HSE06 predicts that TiCr2Ag9 in P4/mmm has a unit cell volume of 214.6 Å³ and a number of atoms in the cell of 12. r2SCAN predicts that InGaAl₂N₄ in No. 82 has a unit cell volume of 188.5 Å³ and a number of atoms in the cell of 16.